With r²SCAN, we obtain for Al$_{9}$Ir$_{3}$Pr$_{2}$ [Cmcm] a cell volume V of 963.8 Å³, a number of atoms in the cell of 56 and a volume per atom of 17.21 Å³.
Calculations on Li$_{5}$Na$_{3}$Se$_{4}$ [P-43m] with PBE+D3 yield a cell volume V of 247.9 Å³ and a number of formula units Z of 1.
With r²SCAN, we obtain for ZrVMn [Imma] a cell volume V (Z = 4) of 199.2 Å³ and a volume per atom of 16.60 Å³.
Calculations on InMg$_{2}$Rh$_{3}$ [P4/mmm] with r²SCAN+D3(BJ)-ATM yield a cell volume V (Z = 1) of 91.14 Å³.